{"formula": "intermetallic Y₅ScMg₄(100) slab", "sg": "P4/mmm, tetragonal", "case": "top layer ScMg₄, then 5 Y", "xc": "r2SCAN meta-GGA", "WF [eV]": 3.4}
{"formula": "La₂RhAl₄Ge₂ (lanthanum rhodium aluminum germanide)", "sg": "I4/mmm, tetragonal", "case": "(001) facet, top layer La, then Ge", "xc": "r2SCAN meta-GGA", "WF [eV]": 2.2}
{"formula": "ScZrAs₂ (scandium zirconium arsenide)", "sg": "R3̄m, rhombohedral", "case": "(101̄4) facet", "xc": "r2SCAN meta-GGA", "WF [eV]": 3.7}
{"formula": "marcasite-type nickel diselenide(100) slab", "sg": "Pnnm, orthorhombic", "case": "9.7 Å slab", "xc": "MS-PBEl", "WF [eV]": 5.0}
{"formula": "DyRh3B2", "sg": "P6/mmm", "case": "(11-21) surface, ending in DyRh2B2 over Rh", "xc": "r2SCAN meta-GGA", "WF [eV]": 4.3}
{"formula": "rutile ruthenium(IV) oxide(100) slab", "case": "11.2 Å slab", "experiment": "RuO2 (P42/mnm): work function 5 eV (approximate, electrode)", "xc": "r2SCAN meta-GGA", "WF [eV]": 5.8}
{"formula": "SrCu₆As₄ (strontium copper arsenide)", "sg": "I4/mmm, tetragonal", "case": "(103) facet", "xc": "r2SCAN meta-GGA", "WF [eV]": 3.5}
{"formula": "intermetallic SrRhBi₂(010) slab", "sg": "Cmcm, orthorhombic", "xc": "r²SCAN+rVV10", "WF [eV]": 2.8}